DFT results

Formula  Space group  System  Functional  Remark  Result
La4Au3In  No. 25  -  DFT-r2SCAN  -  resistivity times mean free path along worst axis 37.9 ×10⁻¹⁶ Ω m²; spin polarisation of current -9 %
La3CrTi3O12  P1  -  r2SCAN+U shifted to the HSE06 gap  -  onset of direct absorption at 1 per μm 3.65 eV; theoretical onset above band gap 0.44 eV; onset of direct absorption at 10 per μm 3.78 eV; direct absorption at 589 nm 0.00 per μm; efficiency of an ideal solar cell 0.5 μm thick by direct absorption 0.8 %
GePbN2O  Cm  -  PET-MAD-S 1.6+D3(BJ) (machine-learned potential)  -  lowest optical phonon at the zone centre (negative if imaginary) 90.94 cm⁻¹
CaSnO3  No. 148  at T = 300 K  DFT-r2SCAN  -  frequency below which heat is carried (50%) 66 cm-1; frequency below which heat is carried (90%) 200 cm-1
Ba2AuAl3  Fmmm  -  DFT-r2SCAN  -  states at the Fermi level per eV per atom of its element (Ba 5d) 0.88; states at the Fermi level per eV per atom of its element (Au 5d) 0.11; states at the Fermi level per eV per atom of its element (Al 3p) 0.97
SbSe  No. 44  negative charge carriers (e⁻)  HSE06 + SOC  -  Seebeck coefficient at 300 K (doping 1e+18 per cm³) 53 μV/K; Seebeck coefficient at 300 K (doping 1e+19 per cm³) -110 μV/K; Seebeck coefficient at 300 K (doping 1e+20 per cm³) -114 μV/K; Seebeck coefficient at 300 K (doping 1e+21 per cm³) -27 μV/K
LaRh3Sb  Imma  -  DFT-r2SCAN  -  quadrupole coupling size (Sb) 221 MHz; highest NQR line (Sb) 66.3 MHz
Li4Ta3NbO12  No. 146  -  r2SCAN with HSE06 band edges  only lower bounds  p type limit above valence band 2.18 eV; n type limit below conduction band 0.64 eV